Simulation summary

HfZr2Ni4Bi2Sb2 (space group I-42m) (at 600 K) was studied in r²SCAN, where its phonon frequency below which 50% of the heat is carried for a grain size of 100 nm equals 54 1/cm and its phonon frequency below which 90% of the heat is carried for a grain size of 100 nm equals 134 1/cm.
Within r²SCAN, Ba2PtHfO6 (space group Fm-3m) (at 600 K) is found to have a phonon frequency below which 50% of the heat is carried for a grain size of 100 nm of 89 1/cm and a phonon frequency below which 90% of the heat is carried for a grain size of 100 nm of 277 1/cm.
Within r²SCAN, GaAl2N3 (space group Cc) (at 600 K) is found to have a phonon frequency below which 50% of the heat is carried for a grain size of 100 nm of 146 1/cm and a phonon frequency below which 90% of the heat is carried for a grain size of 100 nm of 371 1/cm.
Within r²SCAN, SrTiTeO6 (space group P312) (at 300 K) is found to have a phonon frequency below which 50% of the heat is carried for a grain size of 100 nm of 75 1/cm and a phonon frequency below which 90% of the heat is carried for a grain size of 100 nm of 222 1/cm.
Ca3Fe2N4 (space group Imm2) (at 300 K) was studied in r²SCAN, where its phonon frequency below which 50% of the heat is carried for a grain size of 100 nm equals 86 1/cm and its phonon frequency below which 90% of the heat is carried for a grain size of 100 nm equals 222 1/cm.
Within r2SCAN+U, YCoTeO6 (space group P-31c) (at 300 K) is found to have a phonon frequency below which 50% of the heat is carried for a grain size of 100 nm of 104 1/cm and a phonon frequency below which 90% of the heat is carried for a grain size of 100 nm of 258 1/cm.
Within r²SCAN, Ca4SnS5 (space group I4) (at 300 K) is found to have a phonon frequency below which 50% of the heat is carried for a grain size of 100 nm of 120 1/cm and a phonon frequency below which 90% of the heat is carried for a grain size of 100 nm of 230 1/cm.
Within r2SCAN+U, AgFeF5 (space group C2/c) (at 300 K) is found to have a phonon frequency below which 50% of the heat is carried for a grain size of 100 nm of 81 1/cm and a phonon frequency below which 90% of the heat is carried for a grain size of 100 nm of 348 1/cm.
Within r²SCAN, ThRu4P12 (space group Im-3) (at 300 K) is found to have a phonon frequency below which 50% of the heat is carried for a grain size of 100 nm of 147 1/cm and a phonon frequency below which 90% of the heat is carried for a grain size of 100 nm of 271 1/cm.
LiUN2 (space group I41/amd) (at 600 K) was studied in r²SCAN, where its phonon frequency below which 50% of the heat is carried for a grain size of 100 nm equals 73 1/cm and its phonon frequency below which 90% of the heat is carried for a grain size of 100 nm equals 401 1/cm.
MgInAlTe4 (space group I-4) (at 300 K) was studied in r2SCAN+rVV10, where its phonon frequency below which 50% of the heat is carried for a grain size of 100 nm equals 36 1/cm and its phonon frequency below which 90% of the heat is carried for a grain size of 100 nm equals 75 1/cm.
Within r²SCAN, CaMg2N2 (space group P-3m1) (at 300 K) is found to have a phonon frequency below which 50% of the heat is carried for a grain size of 100 nm of 166 1/cm and a phonon frequency below which 90% of the heat is carried for a grain size of 100 nm of 376 1/cm.
MnPdAsO6 (space group C2/c) (at 600 K) was studied in r2SCAN+U, where its phonon frequency below which 50% of the heat is carried for a grain size of 100 nm equals 107 1/cm and its phonon frequency below which 90% of the heat is carried for a grain size of 100 nm equals 261 1/cm.
ordered AuTe0.5S0.5 (space group Cm) (at 600 K) was studied in r2SCAN+rVV10, where its phonon frequency below which 50% of the heat is carried for a grain size of 100 nm equals 37 1/cm and its phonon frequency below which 90% of the heat is carried for a grain size of 100 nm equals 82 1/cm.
BaAgAuSnSe4 (space group C2) (at 300 K) was studied in r2SCAN+rVV10, where its phonon frequency below which 50% of the heat is carried for a grain size of 100 nm equals 26 1/cm and its phonon frequency below which 90% of the heat is carried for a grain size of 100 nm equals 68 1/cm.
Within r2SCAN+rVV10, Ca2Al2Se5 (space group P-3m1) (at 600 K) is found to have a phonon frequency below which 50% of the heat is carried for a grain size of 100 nm of 70 1/cm and a phonon frequency below which 90% of the heat is carried for a grain size of 100 nm of 124 1/cm.
Within r2SCAN+rVV10, SbAsP2 (space group Cm) (at 300 K) is found to have a phonon frequency below which 50% of the heat is carried for a grain size of 100 nm of 62 1/cm and a phonon frequency below which 90% of the heat is carried for a grain size of 100 nm of 144 1/cm.
Within r2SCAN+rVV10, Mg2Ga2SeS4 (space group P-3m1) (at 300 K) is found to have a phonon frequency below which 50% of the heat is carried for a grain size of 100 nm of 88 1/cm and a phonon frequency below which 90% of the heat is carried for a grain size of 100 nm of 138 1/cm.
KSmHP3O10 (space group P-1) (at 600 K) was studied in r²SCAN, where its phonon frequency below which 50% of the heat is carried for a grain size of 100 nm equals 44 1/cm and its phonon frequency below which 90% of the heat is carried for a grain size of 100 nm equals 477 1/cm.
Within r²SCAN, YAuO3 (space group P21/m) (at 300 K) is found to have a phonon frequency below which 50% of the heat is carried for a grain size of 100 nm of 95 1/cm and a phonon frequency below which 90% of the heat is carried for a grain size of 100 nm of 245 1/cm.
Within r²SCAN, KPd2O3 (space group R-3m) (at 600 K) is found to have a phonon frequency below which 50% of the heat is carried for a grain size of 100 nm of 93 1/cm and a phonon frequency below which 90% of the heat is carried for a grain size of 100 nm of 279 1/cm.
Within r2SCAN+rVV10, Ca3BiTe (space group Cmce) (at 300 K) is found to have a phonon frequency below which 50% of the heat is carried for a grain size of 100 nm of 36 1/cm and a phonon frequency below which 90% of the heat is carried for a grain size of 100 nm of 116 1/cm.
Ni2CrTi3(PO4)6 (space group R3) (at 600 K) was studied in r2SCAN+U, where its phonon frequency below which 50% of the heat is carried for a grain size of 100 nm equals 74 1/cm and its phonon frequency below which 90% of the heat is carried for a grain size of 100 nm equals 227 1/cm.
Within r²SCAN, LaGaIrO6 (space group P-31c) (at 600 K) is found to have a phonon frequency below which 50% of the heat is carried for a grain size of 100 nm of 60 1/cm and a phonon frequency below which 90% of the heat is carried for a grain size of 100 nm of 208 1/cm.
ordered Sr3.5Ca0.5PtO6 (space group R32) (at 300 K) was studied in r²SCAN, where its phonon frequency below which 50% of the heat is carried for a grain size of 100 nm equals 73 1/cm and its phonon frequency below which 90% of the heat is carried for a grain size of 100 nm equals 153 1/cm.
Within r²SCAN, O3-type NaCrS2 (at 300 K) is found to have a phonon frequency below which 50% of the heat is carried for a grain size of 100 nm of 124 1/cm and a phonon frequency below which 90% of the heat is carried for a grain size of 100 nm of 255 1/cm.
Within r²SCAN, Cu2ZnMnS4 (space group I-42m) (at 300 K) is found to have a phonon frequency below which 50% of the heat is carried for a grain size of 100 nm of 55 1/cm and a phonon frequency below which 90% of the heat is carried for a grain size of 100 nm of 124 1/cm.
CaAl2O4-II (at 300 K) was studied in r²SCAN, where its phonon frequency below which 50% of the heat is carried for a grain size of 100 nm equals 82 1/cm and its phonon frequency below which 90% of the heat is carried for a grain size of 100 nm equals 372 1/cm.
NiCrTiS4 (space group Imma) (at 600 K) was studied in r²SCAN, where its phonon frequency below which 50% of the heat is carried for a grain size of 100 nm equals 65 1/cm and its phonon frequency below which 90% of the heat is carried for a grain size of 100 nm equals 179 1/cm.
Within r2SCAN+U, brownmillerite-type Ca2Fe2O5 (at 600 K) is found to have a phonon frequency below which 50% of the heat is carried for a grain size of 100 nm of 72 1/cm and a phonon frequency below which 90% of the heat is carried for a grain size of 100 nm of 393 1/cm.
GaTeS3 (space group P21/c) (at 300 K) was studied in r2SCAN+rVV10, where its phonon frequency below which 50% of the heat is carried for a grain size of 100 nm equals 38 1/cm and its phonon frequency below which 90% of the heat is carried for a grain size of 100 nm equals 167 1/cm.
Within r²SCAN, FeZr2S4 (space group Cm) (at 300 K) is found to have a phonon frequency below which 50% of the heat is carried for a grain size of 100 nm of 70 1/cm and a phonon frequency below which 90% of the heat is carried for a grain size of 100 nm of 120 1/cm.